Electrons as charge carriers in Hf$_2$SeS$_3$ [P$\bar{3}$m1] was studied in r2SCAN+SOC (remark: The undoped crystal's own electrons and holes change the coefficient by 10 μV/K or more up to 10¹⁸ per cm³ at 900 K, and the second set's often at heavier doping and lower temperature too. Those values hang on the gap, and on giving electrons and holes the same relaxation time. r2SCAN usually makes a gap too narrow. HSE06 gives these bands a gap of 1.44 eV), where its thermoelectric power (TEP) at 900 K with doping of 1e+18 per cubic centimetre equals -558 μV/K, its thermoelectric power (TEP) at 900 K with doping of 1e+19 per cubic centimetre equals -491 μV/K, its thermoelectric power (TEP) at 900 K with doping of 1e+20 per cubic centimetre equals -310 μV/K and its thermoelectric power (TEP) at 900 K with doping of 1e+21 per cubic centimetre equals -170 μV/K.
Within r2SCAN+SOC, positive charge carriers (holes) in Sr$_6$Y$_2$Al$_4$O$_{15}$ [C2] (remark: The holes are so heavy that they may hop rather than move in bands, which the calculation assumes) is found to have a thermoelectric power (TEP) at 900 K with doping of 1e+18 per cubic centimetre of 848 μV/K, a thermoelectric power (TEP) at 900 K with doping of 1e+19 per cubic centimetre of 650 μV/K, a thermoelectric power (TEP) at 900 K with doping of 1e+20 per cubic centimetre of 452 μV/K and a thermoelectric power (TEP) at 900 K with doping of 1e+21 per cubic centimetre of 256 μV/K.
Positive charge carriers (holes) in Ba$_2$BiSbS$_5$ [Cmc2$_1$] was studied in r2SCAN+SOC (remark: The undoped crystal's own electrons and holes change the coefficient by 10 μV/K or more up to 10²⁰ per cm³ at 300 K, up to 10²⁰ at 600 K and up to 10²⁰ at 900 K, and the second set's often at heavier doping and lower temperature too. Those values hang on the gap, and on giving electrons and holes the same relaxation time. r2SCAN can close a real gap. HSE06 gives these bands a gap of 0.22 eV), where its thermoelectric power (TEP) at 900 K with doping of 1e+18 per cubic centimetre equals 27 μV/K, its thermoelectric power (TEP) at 900 K with doping of 1e+19 per cubic centimetre equals 34 μV/K and its thermoelectric power (TEP) at 900 K with doping of 1e+20 per cubic centimetre equals 82 μV/K.
Electrons as charge carriers in CaHfGe$_2$O$_7$ [C2] was studied in HSE06+SOC, where its thermoelectric power (TEP) at 900 K with doping of 1e+18 per cubic centimetre equals -536 μV/K, its thermoelectric power (TEP) at 900 K with doping of 1e+19 per cubic centimetre equals -339 μV/K and its thermoelectric power (TEP) at 900 K with doping of 1e+20 per cubic centimetre equals -157 μV/K.
Within HSE06+SOC, electrons as charge carriers in L-antimony(III) oxyfluoride is found to have a thermoelectric power (TEP) at 900 K with doping of 1e+18 per cubic centimetre of -700 μV/K, a thermoelectric power (TEP) at 900 K with doping of 1e+19 per cubic centimetre of -502 μV/K, a thermoelectric power (TEP) at 900 K with doping of 1e+20 per cubic centimetre of -307 μV/K and a thermoelectric power (TEP) at 900 K with doping of 1e+21 per cubic centimetre of -140 μV/K.
Positive charge carriers (holes) in Sn$_2$SeS$_3$ [Pm] was studied in HSE06+SOC, where its thermoelectric power (TEP) at 900 K with doping of 1e+18 per cubic centimetre equals 714 μV/K, its thermoelectric power (TEP) at 900 K with doping of 1e+19 per cubic centimetre equals 516 μV/K, its thermoelectric power (TEP) at 900 K with doping of 1e+20 per cubic centimetre equals 321 μV/K and its thermoelectric power (TEP) at 900 K with doping of 1e+21 per cubic centimetre equals 151 μV/K.
Electrons in SrTeSe2 [Pm] was studied in HSE06+SOC, where its thermoelectric power (TEP) at 900 K with doping of 1e+18 per cubic centimetre equals -473 μV/K, its thermoelectric power (TEP) at 900 K with doping of 1e+19 per cubic centimetre equals -354 μV/K, its thermoelectric power (TEP) at 900 K with doping of 1e+20 per cubic centimetre equals -187 μV/K and its thermoelectric power (TEP) at 900 K with doping of 1e+21 per cubic centimetre equals -85 μV/K.
Within HSE06+SOC, electrons as charge carriers in NaMgBO$_3$ [C2/c] is found to have a thermoelectric power (TEP) at 900 K with doping of 1e+18 per cubic centimetre of -541 μV/K, a thermoelectric power (TEP) at 900 K with doping of 1e+19 per cubic centimetre of -345 μV/K and a thermoelectric power (TEP) at 900 K with doping of 1e+20 per cubic centimetre of -161 μV/K.
Electrons as charge carriers in W$_2$MoS$_6$ [P3m1] was studied in r2SCAN+SOC (remark: The undoped crystal's own electrons and holes change the coefficient by 10 μV/K or more up to 10¹⁸ per cm³ at 900 K, and the second set's often at heavier doping and lower temperature too. Those values hang on the gap, and on giving electrons and holes the same relaxation time. r2SCAN usually makes a gap too narrow. HSE06 gives these bands a gap of 1.35 eV), where its thermoelectric power (TEP) at 900 K with doping of 1e+18 per cubic centimetre equals -608 μV/K, its thermoelectric power (TEP) at 900 K with doping of 1e+19 per cubic centimetre equals -502 μV/K, its thermoelectric power (TEP) at 900 K with doping of 1e+20 per cubic centimetre equals -311 μV/K and its thermoelectric power (TEP) at 900 K with doping of 1e+21 per cubic centimetre equals -145 μV/K.
Electrons as charge carriers in Pt$_2$GeO$_6$ [C2/m] was studied in HSE06+SOC, where its thermoelectric power (TEP) at 900 K with doping of 1e+18 per cubic centimetre equals -681 μV/K, its thermoelectric power (TEP) at 900 K with doping of 1e+19 per cubic centimetre equals -484 μV/K, its thermoelectric power (TEP) at 900 K with doping of 1e+20 per cubic centimetre equals -293 μV/K and its thermoelectric power (TEP) at 900 K with doping of 1e+21 per cubic centimetre equals -144 μV/K.
Within HSE06+SOC, electrons as charge carriers in Li$_3$(TeO$_3$)(OH) [P2$_1$/m] is found to have a thermoelectric power (TEP) at 900 K with doping of 1e+18 per cubic centimetre of -780 μV/K, a thermoelectric power (TEP) at 900 K with doping of 1e+19 per cubic centimetre of -582 μV/K, a thermoelectric power (TEP) at 900 K with doping of 1e+20 per cubic centimetre of -384 μV/K and a thermoelectric power (TEP) at 900 K with doping of 1e+21 per cubic centimetre of -191 μV/K.
Within HSE06+SOC, positive charge carriers (holes) in pyrite-type iron diselenide is found to have a thermoelectric power (TEP) at 900 K with doping of 1e+18 per cubic centimetre of 862 μV/K, a thermoelectric power (TEP) at 900 K with doping of 1e+19 per cubic centimetre of 667 μV/K, a thermoelectric power (TEP) at 900 K with doping of 1e+20 per cubic centimetre of 470 μV/K and a thermoelectric power (TEP) at 900 K with doping of 1e+21 per cubic centimetre of 277 μV/K.
Within r2SCAN+SOC, positive charge carriers (holes) in Cu$_2$GaBSe$_4$ [I$\bar{4}$] is found to have a thermoelectric power (TEP) at 900 K with doping of 1e+18 per cubic centimetre of 734 μV/K, a thermoelectric power (TEP) at 900 K with doping of 1e+19 per cubic centimetre of 539 μV/K, a thermoelectric power (TEP) at 900 K with doping of 1e+20 per cubic centimetre of 345 μV/K and a thermoelectric power (TEP) at 900 K with doping of 1e+21 per cubic centimetre of 170 μV/K.
Electrons as charge carriers in NiSi$_{64}$ [P$\bar{4}$3m] was studied in r2SCAN+SOC (remark: The undoped crystal's own electrons and holes change the coefficient by 10 μV/K or more up to 10¹⁸ per cm³ at 600 K and up to 10¹⁹ at 900 K, and the second set's often at heavier doping and lower temperature too. Those values hang on the gap, and on giving electrons and holes the same relaxation time. HSE06 gives these bands a gap of 0.98 eV), where its thermoelectric power (TEP) at 900 K with doping of 1e+18 per cubic centimetre equals -106 μV/K, its thermoelectric power (TEP) at 900 K with doping of 1e+19 per cubic centimetre equals -296 μV/K, its thermoelectric power (TEP) at 900 K with doping of 1e+20 per cubic centimetre equals -224 μV/K and its thermoelectric power (TEP) at 900 K with doping of 1e+21 per cubic centimetre equals -101 μV/K.
Within r2SCAN+SOC, positive charge carriers (holes) in CaPtGe$_2$ [Immm] (remark: The undoped crystal's own electrons and holes change the coefficient by 10 μV/K or more up to 10²¹ per cm³ at 300 K, up to 10²¹ at 600 K and up to 10²¹ at 900 K, and the second set's often at heavier doping and lower temperature too. Those values, of which some even have their sign reversed, hang on the overlap, and on giving electrons and holes the same relaxation time. HSE06 gives these bands no gap) is found to have a thermoelectric power (TEP) at 900 K with doping of 1e+18 per cubic centimetre of -14 μV/K, a thermoelectric power (TEP) at 900 K with doping of 1e+19 per cubic centimetre of -14 μV/K, a thermoelectric power (TEP) at 900 K with doping of 1e+20 per cubic centimetre of -14 μV/K and a thermoelectric power (TEP) at 900 K with doping of 1e+21 per cubic centimetre of -16 μV/K.
Within r2SCAN+SOC, holes in ZrTe5 [Cm] (remark: The undoped crystal's own electrons and holes change the coefficient by 10 μV/K or more up to 10¹⁸ per cm³ at 300 K, up to 10¹⁹ at 600 K and up to 10²⁰ at 900 K, and the second set's often at heavier doping and lower temperature too. Those values hang on the gap, and on giving electrons and holes the same relaxation time. r2SCAN usually makes a gap too narrow. HSE06 gives these bands a gap of 0.29 eV) is found to have a thermoelectric power (TEP) at 900 K with doping of 1e+18 per cubic centimetre of 13 μV/K, a thermoelectric power (TEP) at 900 K with doping of 1e+19 per cubic centimetre of 56 μV/K, a thermoelectric power (TEP) at 900 K with doping of 1e+20 per cubic centimetre of 175 μV/K and a thermoelectric power (TEP) at 900 K with doping of 1e+21 per cubic centimetre of 71 μV/K.
Within r2SCAN+SOC, electrons in Ag4Bi3InS8 [R-3m] (remark: The undoped crystal's own electrons and holes change the coefficient by 10 μV/K or more up to 10²⁰ per cm³ at 300 K, up to 10²⁰ at 600 K and up to 10²⁰ at 900 K, and the second set's often at heavier doping and lower temperature too. Those values, of which some even have their sign reversed, hang on the overlap, and on giving electrons and holes the same relaxation time. r2SCAN can close a real gap. HSE06 gives these bands a gap of 0.06 eV) is found to have a thermoelectric power (TEP) at 900 K with doping of 1e+18 per cubic centimetre of 51 μV/K, a thermoelectric power (TEP) at 900 K with doping of 1e+19 per cubic centimetre of 46 μV/K and a thermoelectric power (TEP) at 900 K with doping of 1e+20 per cubic centimetre of 0 μV/K.
Positive charge carriers (holes) in In$_3$GaO$_6$ [Ia$\bar{3}$] was studied in HSE06+SOC, where its thermoelectric power (TEP) at 900 K with doping of 1e+18 per cubic centimetre equals 866 μV/K, its thermoelectric power (TEP) at 900 K with doping of 1e+19 per cubic centimetre equals 668 μV/K, its thermoelectric power (TEP) at 900 K with doping of 1e+20 per cubic centimetre equals 470 μV/K and its thermoelectric power (TEP) at 900 K with doping of 1e+21 per cubic centimetre equals 271 μV/K.
Within r2SCAN+SOC, electrons as charge carriers in Cu$_4$Mo$_5$O$_{17}$ [P$\bar{1}$] (remark: The undoped crystal's own electrons and holes change the coefficient by 10 μV/K or more up to 10¹⁸ per cm³ at 600 K and up to 10¹⁹ at 900 K, and the second set's often at heavier doping and lower temperature too. Those values hang on the gap, and on giving electrons and holes the same relaxation time. r2SCAN usually makes a gap too narrow. HSE06 gives these bands a gap of 1.66 eV; The electrons are so heavy that they may hop rather than move in bands, which the calculation assumes) is found to have a thermoelectric power (TEP) at 900 K with doping of 1e+18 per cubic centimetre of -221 μV/K, a thermoelectric power (TEP) at 900 K with doping of 1e+19 per cubic centimetre of -373 μV/K, a thermoelectric power (TEP) at 900 K with doping of 1e+20 per cubic centimetre of -379 μV/K and a thermoelectric power (TEP) at 900 K with doping of 1e+21 per cubic centimetre of -190 μV/K.
Positive charge carriers (holes) in Bi$_4$Te$_3$S$_3$ [R3m] was studied in r2SCAN+SOC (remark: The undoped crystal's own electrons and holes change the coefficient by 10 μV/K or more up to 10¹⁹ per cm³ at 300 K, up to 10²⁰ at 600 K and up to 10²⁰ at 900 K, and the second set's often at heavier doping and lower temperature too. Those values, of which some even have their sign reversed, hang on the gap, and on giving electrons and holes the same relaxation time. r2SCAN usually makes a gap too narrow. HSE06 gives these bands a gap of 0.03 eV), where its thermoelectric power (TEP) at 900 K with doping of 1e+21 per cubic centimetre equals 119 μV/K.
Positive charge carriers (holes) in La$_2$AuP$_2$O [C2/m] was studied in HSE06+SOC, where its thermoelectric power (TEP) at 900 K with doping of 1e+18 per cubic centimetre equals -21 μV/K, its thermoelectric power (TEP) at 900 K with doping of 1e+19 per cubic centimetre equals 14 μV/K and its thermoelectric power (TEP) at 900 K with doping of 1e+20 per cubic centimetre equals 144 μV/K.
Within HSE06+SOC, holes in ZnBeSe2 [I-42d] is found to have a thermoelectric power (TEP) at 900 K with doping of 1e+18 per cubic centimetre of 663 μV/K, a thermoelectric power (TEP) at 900 K with doping of 1e+19 per cubic centimetre of 465 μV/K, a thermoelectric power (TEP) at 900 K with doping of 1e+20 per cubic centimetre of 274 μV/K and a thermoelectric power (TEP) at 900 K with doping of 1e+21 per cubic centimetre of 122 μV/K.
Within r2SCAN+SOC, electrons as charge carriers in bismuth selenide [C2/m] (remark: The undoped crystal's own electrons and holes change the coefficient by 10 μV/K or more up to 10¹⁸ per cm³ at 600 K and up to 10¹⁹ at 900 K, and the second set's often at heavier doping and lower temperature too. Those values hang on the gap, and on giving electrons and holes the same relaxation time. r2SCAN usually makes a gap too narrow. HSE06 gives these bands a gap of 0.57 eV) is found to have a thermoelectric power (TEP) at 900 K with doping of 1e+18 per cubic centimetre of -124 μV/K, a thermoelectric power (TEP) at 900 K with doping of 1e+19 per cubic centimetre of -196 μV/K, a thermoelectric power (TEP) at 900 K with doping of 1e+20 per cubic centimetre of -158 μV/K and a thermoelectric power (TEP) at 900 K with doping of 1e+21 per cubic centimetre of -34 μV/K.
Within HSE06+SOC, positive charge carriers (holes) in MgHfNi$_2$Bi$_2$ [I$\bar{4}$2d] is found to have a thermoelectric power (TEP) at 900 K with doping of 1e+18 per cubic centimetre of 29 μV/K, a thermoelectric power (TEP) at 900 K with doping of 1e+19 per cubic centimetre of 76 μV/K and a thermoelectric power (TEP) at 900 K with doping of 1e+20 per cubic centimetre of 162 μV/K.
Electrons as charge carriers in InPO$_4$·H$_2$O [P$\bar{1}$] was studied in HSE06+SOC, where its thermoelectric power (TEP) at 900 K with doping of 1e+18 per cubic centimetre equals -538 μV/K, its thermoelectric power (TEP) at 900 K with doping of 1e+19 per cubic centimetre equals -342 μV/K and its thermoelectric power (TEP) at 900 K with doping of 1e+20 per cubic centimetre equals -159 μV/K.
Positive charge carriers (holes) in strontium hydroxide [Pnma] was studied in r2SCAN+SOC, where its thermoelectric power (TEP) at 900 K with doping of 1e+18 per cubic centimetre equals 844 μV/K, its thermoelectric power (TEP) at 900 K with doping of 1e+19 per cubic centimetre equals 646 μV/K, its thermoelectric power (TEP) at 900 K with doping of 1e+20 per cubic centimetre equals 448 μV/K and its thermoelectric power (TEP) at 900 K with doping of 1e+21 per cubic centimetre equals 253 μV/K.
Positive charge carriers (holes) in YRh$_3$Si$_2$ [Imma] was studied in r2SCAN+SOC (remark: The undoped crystal's own electrons and holes change the coefficient by 10 μV/K or more up to 10²¹ per cm³ at 300 K, up to 10²¹ at 600 K and up to 10²¹ at 900 K, and the second set's often at heavier doping and lower temperature too. Those values hang on the overlap, and on giving electrons and holes the same relaxation time), where its thermoelectric power (TEP) at 900 K with doping of 1e+18 per cubic centimetre equals 15 μV/K, its thermoelectric power (TEP) at 900 K with doping of 1e+19 per cubic centimetre equals 15 μV/K, its thermoelectric power (TEP) at 900 K with doping of 1e+20 per cubic centimetre equals 15 μV/K and its thermoelectric power (TEP) at 900 K with doping of 1e+21 per cubic centimetre equals 20 μV/K.
Within HSE, electrons in SmRh3C [Pm-3m] is found to have a thermoelectric power (TEP) at 900 K with doping of 1e+18 per cubic centimetre of -9 μV/K, a thermoelectric power (TEP) at 900 K with doping of 1e+19 per cubic centimetre of -9 μV/K, a thermoelectric power (TEP) at 900 K with doping of 1e+20 per cubic centimetre of -11 μV/K and a thermoelectric power (TEP) at 900 K with doping of 1e+21 per cubic centimetre of -18 μV/K.
Within HSE06+SOC, electrons as charge carriers in Zr(PO$_4$)F [C2/c] is found to have a thermoelectric power (TEP) at 900 K with doping of 1e+18 per cubic centimetre of -777 μV/K, a thermoelectric power (TEP) at 900 K with doping of 1e+19 per cubic centimetre of -579 μV/K, a thermoelectric power (TEP) at 900 K with doping of 1e+20 per cubic centimetre of -381 μV/K and a thermoelectric power (TEP) at 900 K with doping of 1e+21 per cubic centimetre of -186 μV/K.
Positive charge carriers (holes) in Ca$_5$As$_4$ [Cmce] was studied in HSE06+SOC, where its thermoelectric power (TEP) at 900 K with doping of 1e+18 per cubic centimetre equals 51 μV/K, its thermoelectric power (TEP) at 900 K with doping of 1e+19 per cubic centimetre equals 361 μV/K, its thermoelectric power (TEP) at 900 K with doping of 1e+20 per cubic centimetre equals 217 μV/K and its thermoelectric power (TEP) at 900 K with doping of 1e+21 per cubic centimetre equals 81 μV/K.
Positive charge carriers (holes) in K$_2$AuP [Cmcm] was studied in HSE06+SOC, where its thermoelectric power (TEP) at 900 K with doping of 1e+18 per cubic centimetre equals 770 μV/K, its thermoelectric power (TEP) at 900 K with doping of 1e+19 per cubic centimetre equals 581 μV/K, its thermoelectric power (TEP) at 900 K with doping of 1e+20 per cubic centimetre equals 383 μV/K and its thermoelectric power (TEP) at 900 K with doping of 1e+21 per cubic centimetre equals 189 μV/K.
Positive charge carriers (holes) in NbBO$_4$ [I4$_1$/amd] was studied in r2SCAN+SOC, where its thermoelectric power (TEP) at 900 K with doping of 1e+18 per cubic centimetre equals 772 μV/K, its thermoelectric power (TEP) at 900 K with doping of 1e+19 per cubic centimetre equals 574 μV/K, its thermoelectric power (TEP) at 900 K with doping of 1e+20 per cubic centimetre equals 376 μV/K and its thermoelectric power (TEP) at 900 K with doping of 1e+21 per cubic centimetre equals 190 μV/K.